| formula | symmetry | method | remark | result |
|---|---|---|---|---|
| CdGaON | Pca21 | HSE06 + spin-orbit coupling | - | intrinsic carrier concentration at 900 K 1.8e+15 cm⁻³ |
| Si2BP | No. 122 | r2SCAN + spin-orbit coupling | The undoped crystal's own electrons and holes change the coefficient by 10 μV/K or more up to 10¹⁸ per cm³ at 600 K and up to 10¹⁹ at 900 K, and the second set's often at heavier doping and lower temperature too. Those values hang on the gap, and on giving electrons and holes the same relaxation time. r2SCAN usually makes a gap too narrow. HSE06 gives these bands a gap of 0.93 eV | intrinsic carrier concentration at 300 K 4.1e+14 cm⁻³; intrinsic carrier concentration at 600 K 2.9e+17 cm⁻³; intrinsic carrier concentration at 900 K 3.5e+18 cm⁻³ |
| NbRhGe | No. 62 | r2SCAN + spin-orbit coupling | The undoped crystal's own electrons and holes change the coefficient by 10 μV/K or more up to 10²¹ per cm³ at 300 K, up to 10²¹ at 600 K and up to 10²¹ at 900 K, and the second set's often at heavier doping and lower temperature too. Those values hang on the overlap, and on giving electrons and holes the same relaxation time. HSE06 gives these bands no gap | intrinsic carrier concentration at 300 K 4.6e+20 cm⁻³; intrinsic carrier concentration at 600 K 6.4e+20 cm⁻³; intrinsic carrier concentration at 900 K 9.5e+20 cm⁻³ |
| PbIF | P4/nmm | r2SCAN + spin-orbit coupling | - | intrinsic carrier concentration at 900 K 1e+15 cm⁻³ |
| B2 ZrZn | - | r2SCAN + spin-orbit coupling | The undoped crystal's own electrons and holes change the coefficient by 10 μV/K or more up to 10²¹ per cm³ at 300 K, up to 10²¹ at 600 K and up to 10²¹ at 900 K, and the second set's often at heavier doping and lower temperature too. Those values hang on the overlap, and on giving electrons and holes the same relaxation time. HSE06 gives these bands no gap | intrinsic carrier concentration at 300 K 3.3e+20 cm⁻³; intrinsic carrier concentration at 600 K 4.7e+20 cm⁻³; intrinsic carrier concentration at 900 K 7.2e+20 cm⁻³ |
| MgCd2O3 | Cc | r2SCAN + spin-orbit coupling | The undoped crystal's own electrons and holes change the coefficient by 10 μV/K or more up to 10¹⁸ per cm³ at 900 K, and the second set's often at heavier doping and lower temperature too. Those values hang on the gap, and on giving electrons and holes the same relaxation time. r2SCAN usually makes a gap too narrow. HSE06 gives these bands a gap of 2.01 eV | intrinsic carrier concentration at 600 K 2.9e+15 cm⁻³; intrinsic carrier concentration at 900 K 1.8e+17 cm⁻³ |
| Pt3In2 | No. 194 | r2SCAN + spin-orbit coupling | The undoped crystal's own electrons and holes change the coefficient by 10 μV/K or more up to 10²¹ per cm³ at 300 K, up to 10²¹ at 600 K and up to 10²¹ at 900 K, and the second set's often at heavier doping and lower temperature too. Those values, of which some even have their sign reversed, hang on the overlap, and on giving electrons and holes the same relaxation time | intrinsic carrier concentration at 300 K 4.5e+20 cm⁻³; intrinsic carrier concentration at 600 K 5.5e+20 cm⁻³; intrinsic carrier concentration at 900 K 7e+20 cm⁻³ |
| CuRhS2 | No. 166 | r2SCAN + spin-orbit coupling | The undoped crystal's own electrons and holes change the coefficient by 10 μV/K or more up to 10¹⁸ per cm³ at 600 K and up to 10¹⁹ at 900 K, and the second set's often at heavier doping and lower temperature too. Those values, of which some even have their sign reversed, hang on the gap, and on giving electrons and holes the same relaxation time. r2SCAN usually makes a gap too narrow. HSE06 gives these bands a gap of 1.65 eV | intrinsic carrier concentration at 600 K 5.9e+16 cm⁻³; intrinsic carrier concentration at 900 K 1.8e+18 cm⁻³ |
| Ag2Te | P212121 | HSE06 + spin-orbit coupling | - | intrinsic carrier concentration at 300 K 1e+19 cm⁻³; intrinsic carrier concentration at 600 K 1.4e+19 cm⁻³; intrinsic carrier concentration at 900 K 2.1e+19 cm⁻³ |
| HoCuPb | No. 186 | HSE06 hybrid DFT | - | intrinsic carrier concentration at 300 K 4.7e+20 cm⁻³; intrinsic carrier concentration at 600 K 4.9e+20 cm⁻³; intrinsic carrier concentration at 900 K 5.2e+20 cm⁻³ |
| La5GaSe8 | No. 82 | r2SCAN + spin-orbit coupling | - | intrinsic carrier concentration at 900 K 3.4e+16 cm⁻³ |
| Y2CdGe2 | P4/mbm | HSE06 + spin-orbit coupling | - | intrinsic carrier concentration at 300 K 1.2e+21 cm⁻³; intrinsic carrier concentration at 600 K 1.2e+21 cm⁻³; intrinsic carrier concentration at 900 K 1.3e+21 cm⁻³ |
| BiInSe3 | Cmc21 | r2SCAN + spin-orbit coupling | The undoped crystal's own electrons and holes change the coefficient by 10 μV/K or more up to 10¹⁸ per cm³ at 900 K, and the second set's often at heavier doping and lower temperature too. Those values hang on the gap, and on giving electrons and holes the same relaxation time. r2SCAN usually makes a gap too narrow. HSE06 gives these bands a gap of 1.15 eV | intrinsic carrier concentration at 600 K 3.7e+15 cm⁻³; intrinsic carrier concentration at 900 K 2.4e+17 cm⁻³ |
| Cu3VTe3S | No. 160 | HSE06 + spin-orbit coupling | - | intrinsic carrier concentration at 600 K 7.9e+15 cm⁻³; intrinsic carrier concentration at 900 K 4.1e+17 cm⁻³ |
| Ca2GaGeP | No. 11 | HSE06 + spin-orbit coupling | - | intrinsic carrier concentration at 300 K 2.3e+16 cm⁻³; intrinsic carrier concentration at 600 K 1.9e+18 cm⁻³; intrinsic carrier concentration at 900 K 1.1e+19 cm⁻³ |
| InSbS | No. 8 | r2SCAN + spin-orbit coupling | The undoped crystal's own electrons and holes change the coefficient by 10 μV/K or more up to 10¹⁸ per cm³ at 900 K, and the second set's often at heavier doping and lower temperature too. Those values hang on the gap, and on giving electrons and holes the same relaxation time. r2SCAN usually makes a gap too narrow. HSE06 gives these bands a gap of 1.22 eV | intrinsic carrier concentration at 600 K 4.5e+15 cm⁻³; intrinsic carrier concentration at 900 K 1.9e+17 cm⁻³ |
| Hg3BeS4 | No. 121 | r2SCAN + spin-orbit coupling | The undoped crystal's own electrons and holes change the coefficient by 10 μV/K or more up to 10¹⁸ per cm³ at 900 K, and the second set's often at heavier doping and lower temperature too. Those values hang on the gap, and on giving electrons and holes the same relaxation time. r2SCAN usually makes a gap too narrow. HSE06 gives these bands a gap of 1.38 eV | intrinsic carrier concentration at 600 K 1.1e+16 cm⁻³; intrinsic carrier concentration at 900 K 3.2e+17 cm⁻³ |